First-principles data

Calculations on monoclinic Y5ScSe6 (C2/m, No. 12) with r²SCAN yield a real part of the relative permittivity at 633 nm of -5.1 and an Im(ε) at 633 nm of 2.5.

Calculations on tetragonal ordered Sn0.5Si0.5O2 (I-4m2, No. 119) with GGA-PBEsol yield a c44 of 68.07 GPa, a highest zone-center phonon frequency of the computed cell of 847.4 cm-1, a Poisson's ratio ν_H in the Hill approximation of 0.332, a speed of sound (longitudinal, polycrystalline) of 7.355 km/s, a polycrystalline transverse sound velocity of 3.689 km/s and a θ_D from elastic constants of 550.9 K.

With r2SCAN+rVV10, we obtain for triclinic C10H8CdClN3S (P-1, No. 2) a hole effective mass m_h* at 20° from [100] of 4.7 mₑ, an effective hole mass 10° away from the [101] direction of 8.8 mₑ and a m_h* (5° from b*) of 31 mₑ.

With r2SCAN+rVV10 shifted to the HSE06 gap, we obtain for monoclinic LiTmIn2Cl6 (P2_1/c, No. 14) a long-wavelength limit of the optical refractive index n_∞ of 1.98, a high-frequency relative permittivity of 3.93, a real refractive index (589 nm) of 2.05, a zero-frequency electronic birefringence Δn(0) of 0.011, a Δn(589 nm) of 0.012 and an Abbe number (ν_d) of 20.

Calculations on tetragonal Y2ScPt7P3 (I-4m2, No. 119) with r²SCAN yield an atomic volume of 17.0 Å³/atom.

Calculations on tetragonal Pt8Sn (I4/mmm, No. 139) with PET-MAD-S 1.6 (machine-learned potential) yield an atomic volume of 15.8 Å³/atom.

Calculations on monoclinic SrGa4Sn2 (C2/c, No. 15) with r²SCAN yield a bare intraband plasma frequency ħω_p of 4.35 eV, a minimum Drude plasma frequency over polarization directions of 2.49 eV, a lowest plasmon energy of 13.01 eV, a −ε_1/ε_2 at 633 nm of 0.31, a total solar absorptance of an opaque surface of 31 % and a visible light transmittance of a 10 nm film of 14 %.

With r²SCAN, we obtain for rhombohedral La2Pd2Zn15 (R-3m, No. 166) a bulk elastic modulus of 92 GPa.

With r²SCAN, we obtain for monoclinic Ba2Ir3O8 (C2/m, No. 12) a formation energy per atom of -1.59 eV per atom.

Calculations on rhombohedral NiAlTe (R3m, No. 160) with r2SCAN+rVV10 yield an orbital-resolved DOS at E_F for Ni 3d (eV⁻¹ per Ni atom) of 0.28, an orbital-resolved DOS at E_F for Al 3p (eV⁻¹ per Al atom) of 0.10, an orbital-resolved DOS at E_F for Te 5s (eV⁻¹ per Te atom) of 0.004 and an orbital-resolved DOS at E_F for Te 5p (eV⁻¹ per Te atom) of 0.20.

Calculations on triclinic AsTeSe2 (P1, No. 1) with r²SCAN yield a NLO coefficient d_powder of 47.9 pm/V, a maximum second-order NLO coefficient d for co-polarized fundamental and SH waves of 81.7 pm/V and a Miller δ of 0.133 pm/V.

Calculations on a F-on-S antisite defect in trigonal RhSF (P3m1, No. 156) (growth conditions giving the lowest defect formation energy) with r2SCAN+rVV10 with HSE06 band edges yield a defect formation energy at the valence band maximum (q = +1) of 0.59 eV, a defect formation energy at the valence band maximum (q = 0) of 1.59 eV and a defect formation energy at the valence band maximum (q = -1) of 3.00 eV.

Calculations on SrSnSb (P4/nmm) with r2SCAN+rVV10 yield an orbital-resolved DOS at E_F for Sr 4d (eV⁻¹ per Sr atom) of 0.15, an orbital-resolved DOS at E_F for Sn 5s (eV⁻¹ per Sn atom) of 0.051, an orbital-resolved DOS at E_F for Sn 5p (eV⁻¹ per Sn atom) of 0.37, an orbital-resolved DOS at E_F for Sb 5s (eV⁻¹ per Sb atom) of 0.004 and an orbital-resolved DOS at E_F for Sb 5p (eV⁻¹ per Sb atom) of 0.36.

With r2SCAN+U, we obtain for tetragonal ThPaV2O8 (I-4, No. 82) an ab-plane effective electron mass of 7.5 mₑ and an effective mass of electrons along the crystallographic c axis of 4.8 mₑ.

With HSE, we obtain for Tl replacing Si in amorphous SiO2 (avg. over sites) (remark: this method missed its lab check; a learned potential made the glass; HSE06 spreads holes too much in silica) a vertical charge transition level above the VBM, charge 0 to -1 of 4.08 eV, a vertical charge transition level below the CBM, charge 0 to -1 of 3.41 eV, a vertical charge transition level above the VBM, charge -1 to 0 of 0.85 eV, a vertical charge transition level below the CBM, charge -1 to 0 of 6.65 eV, a vertical charge transition level above the VBM, charge -2 to -1 of 4.81 eV and a vertical charge transition level below the CBM, charge -2 to -1 of 2.68 eV.

With HISS, we obtain for Cd2Pt3Si (R-3m) a wavenumber of the lowest-lying optical phonon at the Brillouin zone centre (negative if imaginary) of -35.89 cm-1.

With r2SCAN+rVV10, we obtain for rhombohedral Sb8Se9 (R-3m, No. 166) a modulus of elasticity in shear of 21.1 GPa, an elastic modulus of 52.7 GPa, a Poisson's ratio of 0.25, a ρ of 5.92 g cm⁻³, a bulk modulus −V(∂P/∂V) of 30.7 GPa and a universal elastic anisotropy index of 2.0.

Calculations on orthorhombic BaSn2O3 (Imma, No. 74) with HSE06 + spin-orbit coupling yield a S_undoped(600 K) of -157 uV/K and a S_undoped(900 K) of -104 uV/K.

Calculations on cubic Cs2NaGdAt6 (Fm-3m, No. 225) with r2SCAN+rVV10 yield a Weiss constant θ of -1.7 K.

With GGA-PBEsol, we obtain for cubic CaSnF6 (Fm-3m, No. 225) a wavenumber of the lowest-lying optical phonon at the Brillouin zone centre (negative if imaginary) of -28.49 cm-1, an average high-frequency dielectric constant of 1.912, a long-wavelength index of refraction (isotropic average) of 1.383 and a birefringence (n_e − n_o) of 0.000.

Calculations on monoclinic La2SiO5 (lanthanum monosilicate) (P2_1/c, No. 14) with r2SCAN, of the electrons alone, at long wavelengths yield an optical anisotropy Δn of 0.041 and a RI of 1.906. When it is measured, the refractive index is 1.875 (at 589 nm, greatest principal value).

With r²SCAN, we obtain for tetragonal ScZn2Ga (P4/mmm, No. 123) an avg. Bader vol. (Sc) of 11.2 Å³, an avg. Bader vol. (Zn) of 17.3 Å³ and an avg. Bader vol. (Ga) of 19.9 Å³.

With r²SCAN, we obtain for LaMgCuP2 (P3m1) a vibrational free energy at 50 K of 36 meV atom⁻¹, a vibrational free energy at 100 K of 33 meV atom⁻¹, a vibrational free energy at 200 K of 15 meV atom⁻¹, a vibrational free energy at 298 K of -12 meV atom⁻¹, a vibrational free energy at 600 K of -138 meV atom⁻¹ and a vibrational free energy at 1000 K of -364 meV atom⁻¹.

With r²SCAN, we obtain for orthorhombic Pd6Cu2Ag (Fmmm, No. 69) an atomic volume of 14.5 Å³/atom.